Computed values

Na2NiFeF7 in Imma / r²SCAN+U (remark: has imaginary modes) / minimum phonon frequency (negative if imaginary) -57 cm^-1 / maximum phonon frequency 615 cm^-1 / highest zone-center longitudinal optical phonon frequency 604 cm^-1
Li3PuCl7 in Cm / r²SCAN+rVV10 / effective electron mass at 4° to the c direction 24 m₀
Cd4GeSiO8 in P2/m, +0.8% biaxial strain in the (010) plane / GW (G₀W₀@PBE) / computed smallest valence-to-conduction band gap at the same k-point 1.685 eV
KCr3O8 in C2/m / r²SCAN+U / heat of formation -2.0 eV per atom
AlI3Cl4 in Pmn21, (210) surface / r²SCAN+rVV10 (remark: perhaps lowered by a distortion) / surface energy σ 0.1 J/m^2
NbNiPd6 in Fmmm / r²SCAN / incompressibility K 194 GPa
c-Hf3N4, holes in the valence band / HSE06 with spin–orbit coupling / maximum PF/τ at 300 K 6.4 ×10¹⁰ W/(m K² s) / maximum PF/τ at 600 K 19 ×10¹⁰ W/(m K² s) / maximum PF/τ at 900 K 40 ×10¹⁰ W/(m K² s)
Ba2Ge in Fm-3m / HSE / computed smallest direct band-gap energy E_g,dir 0.35 eV
ZnGaAlO4 in C2/m / r²SCAN / net spin moment 0.0 Bohr magnetons per atom
RbAgHfTe3 in P21/m / r²SCAN+rVV10 and r²SCAN / Froehlich coupling parameter of the electron polaron 1.33 / conduction-band polaron binding energy 23 meV / electron polaron effective mass 0.78 m₀ / Frohlich coupling strength for holes 1.14 / E_b (hole polaron) 19 meV / m* (hole polaron) 0.51 m₀
CsCu2SbCl6 in R-3 / r²SCAN+rVV10 / V/N 31 Å³ per atom
Nb8Ni3Pd in C2/m / GGA-PBEsol / V/N 15 Å³ per atom
ZnGe2Se in R3m, (01-15) surface / r²SCAN+rVV10 (remark: may be polar) / surface energy σ 0.9 J/m^2
Co2Ni2Cu in P-3m1 / PET-OMat-S (machine-learned potential) / bulk modulus K 173 GPa
orthorhombic Y2TiO5 / HSE / maximum directional lattice thermal conductivity κ_lat at T = 300 K (BTE with HSE06 force constants) 9.77 W m-1 K-1
RhV2S6 in C2/m / r²SCAN+rVV10 / interband ε_2 at 0.5 eV 19 / interband ε_2 at 0.75 eV 8.4 / interband ε_2 at 1 eV 11 / interband ε_2 at 1.25 eV 14 / interband ε_2 at 1.5 eV 14 / interband ε_2 at 2 eV 12